First-principles data

crystal	symmetry	method	result
Ni2CuB2	P4/mbm	DFT (r2SCAN)	Cu quadrupolar coupling magnitude 4.68 MHz; position of the highest-frequency peak in the copper NQR spectrum 2.34 MHz; electric field gradient Vzz at B -0.34 ×10²¹ V/m²; asymmetry parameter η of the B EFG tensor 0.83; B quadrupolar coupling magnitude 0.331 MHz; position of the highest-frequency peak in the boron NQR spectrum 0.184 MHz
NiSb(PO4)2	P21/m	r2SCAN+U	Sb quadrupolar coupling magnitude 61.3 MHz; position of the highest-frequency peak in the antimony NQR spectrum 18.4 MHz
Ba2Cu2US5	C2/m	DFT (r2SCAN)	Cu quadrupolar coupling magnitude 11.7 MHz; position of the highest-frequency peak in the copper NQR spectrum 6.09 MHz
RbMg2Zn2P3	R-3m	DFT (r2SCAN)	Mg quadrupolar coupling magnitude 10.2 MHz; position of the highest-frequency peak in the magnesium NQR spectrum 3.05 MHz; electric field gradient Vzz at Zn -5.31 ×10²¹ V/m²; asymmetry parameter η of the Zn EFG tensor 0.00; Zn quadrupolar coupling magnitude 15.7 MHz; position of the highest-frequency peak in the zinc NQR spectrum 4.70 MHz
Ca2InVO6	P21/c	DFT (r2SCAN)	In quadrupolar coupling magnitude 37.3 MHz; position of the highest-frequency peak in the indium NQR spectrum 6.14 MHz; electric field gradient Vzz at V 0.72 ×10²¹ V/m²; asymmetry parameter η of the V EFG tensor 0.93; V quadrupolar coupling magnitude 0.906 MHz; position of the highest-frequency peak in the vanadium NQR spectrum 0.176 MHz
Y2MnGe4O12	Cmme	r2SCAN+U	Ge quadrupolar coupling magnitude 48.4 MHz; position of the highest-frequency peak in the germanium NQR spectrum 7.85 MHz
NaCa3MgFeSi4O14	P1	r2SCAN+U	Mg quadrupolar coupling magnitude 3.68 MHz; position of the highest-frequency peak in the magnesium NQR spectrum 0.991 MHz; electric field gradient Vzz at Fe 4.50 ×10²¹ V/m²; asymmetry parameter η of the Fe EFG tensor 0.20
TaPdPt4	C2/m	DFT (r2SCAN)	Pd quadrupolar coupling magnitude 127 MHz; position of the highest-frequency peak in the palladium NQR spectrum 38.2 MHz
CsBa2SnS4Cl	I4/mcm	r2SCAN+rVV10	S quadrupolar coupling magnitude 22.3 MHz; position of the highest-frequency peak in the sulfur NQR spectrum 11.2 MHz; electric field gradient Vzz at Cl -3.38 ×10²¹ V/m²; asymmetry parameter η of the Cl EFG tensor 0.00; Cl quadrupolar coupling magnitude 6.67 MHz; position of the highest-frequency peak in the chlorine NQR spectrum 3.34 MHz
LaMo6Te8	R-3	r2SCAN+rVV10	Mo quadrupolar coupling magnitude 1.95 MHz; position of the highest-frequency peak in the molybdenum NQR spectrum 0.568 MHz
Pb2YSbO6	C2/m	DFT (r2SCAN)	Sb quadrupolar coupling magnitude 62.1 MHz; position of the highest-frequency peak in the antimony NQR spectrum 18.5 MHz
MgPt7Sb2P2	I4/mmm	DFT (r2SCAN)	Sb quadrupolar coupling magnitude 127 MHz; position of the highest-frequency peak in the antimony NQR spectrum 38.2 MHz; electric field gradient Vzz at P -2.11 ×10²¹ V/m²; asymmetry parameter η of the P EFG tensor 0.00
Hf6NiAs2	P-62m	DFT (r2SCAN)	As quadrupolar coupling magnitude 15.9 MHz; position of the highest-frequency peak in the arsenic NQR spectrum 7.95 MHz
RuCu2Zn8	C2/m	DFT (r2SCAN)	Cu quadrupolar coupling magnitude 7.80 MHz; position of the highest-frequency peak in the copper NQR spectrum 4.28 MHz
Ba2La2NiTe2O12	R-3	r2SCAN+U	La quadrupolar coupling magnitude 22.1 MHz; position of the highest-frequency peak in the lanthanum NQR spectrum 4.74 MHz; electric field gradient Vzz at Ni 0.113 ×10²¹ V/m²; asymmetry parameter η of the Ni EFG tensor 0.50; Ni quadrupolar coupling magnitude 0.443 MHz; position of the highest-frequency peak in the nickel NQR spectrum 0.231 MHz
HfZrTiNi3PdAs4	Pm	DFT (r2SCAN)	Zr quadrupolar coupling magnitude 24.0 MHz; position of the highest-frequency peak in the zirconium NQR spectrum 6.45 MHz; electric field gradient Vzz at Ti -2.43 ×10²¹ V/m²; asymmetry parameter η of the Ti EFG tensor 0.67; Ti quadrupolar coupling magnitude 14.5 MHz; position of the highest-frequency peak in the titanium NQR spectrum 2.96 MHz
Ca2Cu(PO4)2	C2/m	r2SCAN+U	Cu quadrupolar coupling magnitude 46.4 MHz; position of the highest-frequency peak in the copper NQR spectrum 23.3 MHz; electric field gradient Vzz at P -2.50 ×10²¹ V/m²; asymmetry parameter η of the P EFG tensor 0.83
LaNi4Al8	I4/mmm	DFT (r2SCAN)	Ni quadrupolar coupling magnitude 9.98 MHz; position of the highest-frequency peak in the nickel NQR spectrum 5.08 MHz
Ag2MgGeS4	I-4	DFT (r2SCAN)	Ge quadrupolar coupling magnitude 0.925 MHz; position of the highest-frequency peak in the germanium NQR spectrum 0.154 MHz; electric field gradient Vzz at S 13.6 ×10²¹ V/m²; asymmetry parameter η of the S EFG tensor 0.05; S quadrupolar coupling magnitude 22.8 MHz; position of the highest-frequency peak in the sulfur NQR spectrum 11.4 MHz
KCaRhCl6	P-31c	r2SCAN+rVV10	Ca quadrupolar coupling magnitude 1.55 MHz; position of the highest-frequency peak in the calcium NQR spectrum 0.333 MHz; electric field gradient Vzz at Rh 0.32 ×10²¹ V/m²; asymmetry parameter η of the Rh EFG tensor 0.00; electric field gradient Vzz at Cl 18.2 ×10²¹ V/m²; asymmetry parameter η of the Cl EFG tensor 0.28
ZrTiGa2	Pmmm	DFT (r2SCAN)	Ti quadrupolar coupling magnitude 12.1 MHz; position of the highest-frequency peak in the titanium NQR spectrum 2.59 MHz; electric field gradient Vzz at Ga -8.45 ×10²¹ V/m²; asymmetry parameter η of the Ga EFG tensor 0.14; Ga quadrupolar coupling magnitude 34.9 MHz; position of the highest-frequency peak in the gallium NQR spectrum 17.5 MHz
BaSrMn2O5	P4/mmm	r2SCAN+U	Sr quadrupolar coupling magnitude 59.6 MHz; position of the highest-frequency peak in the strontium NQR spectrum 9.93 MHz; electric field gradient Vzz at Mn -4.78 ×10²¹ V/m²; asymmetry parameter η of the Mn EFG tensor 0.00; Mn quadrupolar coupling magnitude 38.2 MHz; position of the highest-frequency peak in the manganese NQR spectrum 11.5 MHz
Na5CoO2Se	P4/mmm	DFT (r2SCAN)	O quadrupolar coupling magnitude 0.313 MHz; position of the highest-frequency peak in the oxygen NQR spectrum 0.094 MHz; electric field gradient Vzz at Se 1.50 ×10²¹ V/m²; asymmetry parameter η of the Se EFG tensor 0.00
Rb2Li4BiSb	Pmm2	r2SCAN+rVV10	Sb quadrupolar coupling magnitude 95.0 MHz; position of the highest-frequency peak in the antimony NQR spectrum 27.9 MHz